## tetragonal intermetallic FeCoRu₂Ga₄ (I4mm)
r²SCAN+rVV10 results
remark: doubtful: it includes the strain energy of another functional's geometry
energy of mixing from FeCo3Ga4 and FeRu3Ga4 in the P4/mmm structure: 7.865 meV/atom